{"formula": "MgCu2-type YFe₂", "xc": "r²SCAN", "cell volume V [Å³]": 398.6, "number of formula units Z": 8, "volume per atom [Å³]": 16.61}
{"formula": "cubic Cs₂BiNpO₆", "sg": "Fm3̄m", "xc": "r²SCAN", "volume of the unit cell (40 atoms) [Å³]": 695.6}
{"formula": "monoclinic InGaY₄As₆", "sg": "Cm", "xc": "r²SCAN", "volume of the conventional unit cell (24 atoms) [Å³]": 687.3}
{"formula": "monoclinic Ca₄SnO₅", "sg": "P2/m", "xc": "r²SCAN", "volume of the unit cell [Å³]": 1173, "number of atoms in the cell": 80}
{"formula": "hexagonal Ti₆ZnAs₂", "sg": "P6̄2m", "xc": "r2SCAN+D3(BJ)", "unit cell volume (9 atoms) [Å³]": 141.4}
{"formula": "orthorhombic AgSbP₁₄", "sg": "Pnma", "xc": "r²SCAN", "volume of the conventional unit cell (64 atoms) [Å³]": 1428}
{"formula": "orthorhombic Pb₃SnTi₂O₉", "sg": "Cmmm", "xc": "r²SCAN", "cell volume V [Å³]": 381.4, "number of formula units Z": 2}
{"formula": "rhombohedral BaSrBiAsO₆", "sg": "R3", "xc": "r²SCAN", "conventional cell volume (hexagonal axes) [Å³]": 422.7, "number of formula units Z": 3}
{"formula": "tetragonal LaTaO₄", "sg": "I4₁/amd", "xc": "r²SCAN", "unit cell volume [Å³]": 397.3, "number of atoms in the cell": 24, "volume per atom [Å³]": 16.56}
{"formula": "cubic TaAu₃", "sg": "Fm3̄m", "xc": "PW91", "cell volume V [Å³]": 281.2, "number of atoms in the cell": 16, "volume per atom [Å³]": 17.58}
{"formula": "SnGe3", "sg": "P-4m2", "xc": "PET-OMAD-S (machine-learned potential)", "conventional cell volume [Å³]": 102.5, "number of formula units Z": 1, "volume per atom [Å³]": 25.63}
{"formula": "cubic Sr₃Rh₄Sn₄", "sg": "I4̄3m", "xc": "r²SCAN", "unit cell volume (22 atoms) [Å³]": 533.5, "volume per atom [Å³]": 24.25}